First-principles data

Ti2CoSrO6 (#146) was studied in r2SCAN+U, where its total spin moment equals 0.00 μB per formula unit.
Within PBE0, FeLi2O4 (#63) (remark: not the ground state) is found to have a magnetic moment of 2.00 μB/formula unit.
Within GGA-PBE, GaCoTaLi (#216) is found to have a net moment per formula unit of 0.00 μB.
CoZrLiSi (#215) was studied in MGGAC (remark: another spin order may be lower), where its total spin moment equals 0.94 μB/formula unit.
Within r2SCAN+D4, AlTe (aluminum monotelluride) (#160) is found to have a total spin moment per formula unit of 0.00 μB.
Within r²SCAN, Hg2AgPd5 (#123) is found to have a magnetic moment of 0.00 μB/formula unit.
Within r²SCAN, AlVSrS4 (#125) (remark: another spin order may be lower) is found to have a net magnetic moment of 2.00 μB per formula unit.
Pd5K10Cl24 (#123) was studied in HSEsol, where its magnetic moment equals 0.00 μB/formula unit.
YRbTe2 (#166) was studied in GGA-PBE, where its total magnetic moment equals 0.00 μB/formula unit.
Within r2SCAN+rVV10, NpHgTl2Cl6 (#146) is found to have a net magnetic moment of 3.0 μB per formula unit.
Within r²SCAN, Zr4C3Br2 (#164) is found to have a total spin moment per formula unit of 0.00 μB.
Within r2SCAN+rVV10, TiBeB (P-6m2) is found to have a total spin moment of 0.00 μB per formula unit.
Within r²SCAN, Cs3BaPb2PoC2O6F3 (#156) is found to have a net moment per formula unit of 0.00 μB.
Ti3B2 (#127) was studied in GGA-PBEsol, where its magnetic moment equals 0.00 μB/formula unit.
Within SCAN, Na3CN5 (#221) is found to have a magnetic moment of 0.00 μB per formula unit.
WNiHg2O6 (#1) was studied in r²SCAN, where its total spin moment per formula unit equals 0.00 μB.